Calculated properties

ZnSiO3 [Amm2] / DFT (PBEsol) / unit cell volume: 130.0 Å³ / number of atoms in the cell: 10 / volume per atom: 13.00 Å³
BaAl2TiO6 [P1] / r2SCAN+U / conventional cell volume: 141.8 Å³ / number of atoms in the cell: 10 / volume per atom: 14.18 Å³
PbSiCSn [P3m1] / PET-MAD-S 1.6 (machine-learned potential) / unit cell volume: 178.8 Å³ / number of atoms in the cell: 8
CuLuPF [R3m] / PET-MAD-S 1.6 (machine-learned potential) / unit cell volume (hexagonal axes, Z = 3): 181.7 Å³
InAg3O2 [Cmme] / DFT (PBEsol) / cell volume: 431.5 Å³ / number of formula units Z: 4 / volume per atom: 17.98 Å³
Ni6AsP2 [P-6] / PW91 / cell volume V: 105.6 Å³ / number of atoms in the cell: 9
Pd4SiGe3 [I4mm] / MACE-MPA-0 (machine-learned potential) / unit-cell volume: 248.0 Å³ / number of atoms in the cell: 16
HfFeIr2Co2Ga2 [P-4m2] / DFT (PBEsol) / unit cell volume (Z = 1): 106.9 Å³
Ga2Cu3Pt3 [Pmmm] / HSE06 hybrid DFT / cell volume V: 109.9 Å³ / number of atoms in the cell: 8 / volume per atom: 13.74 Å³
BiFeO3 (bismuth ferrite) [P63cm] / r2SCAN+rVV10 / cell volume V: 397.2 Å³ / number of atoms in the cell: 30
InAlBP3 [Cm] / HSE06 hybrid DFT / cell volume (12 atoms): 222.5 Å³
In4Co [Pm-3m] / DFT (PBEsol) / unit cell volume: 118.7 Å³ / number of atoms in the cell: 5 / volume per atom: 23.75 Å³
CuAl2AsS2 [I-4m2] / r2SCAN meta-GGA / volume of the conventional unit cell: 237.5 Å³ / number of atoms in the cell: 12 / volume per atom: 19.79 Å³
AuFe3N [Pm-3m] / r2SCAN meta-GGA / volume of the unit cell (5 atoms): 58.45 Å³
Pd9Ta2Zr [I4/mmm] / r2SCAN meta-GGA / unit-cell volume (Z = 2): 371.8 Å³
Ag8GeS6 [Pna21] / SCAN (remark: it relaxed far from the starting structure) / unit cell volume: 1198 Å³ / number of formula units Z: 4